DFT results

r²SCAN+rVV10 gives CaI4Sn (space group P2/m) a monolayer electron affinity χ of 3.33 eV, a monolayer thickness t (top to bottom atomic plane) of 3.63 angstrom, a layer strain upon isolation from the bulk of 0.0 %, an interlayer spacing in the crystal of 6.97 angstrom and a shortest interlayer contact distance d_min of 4.23 angstrom.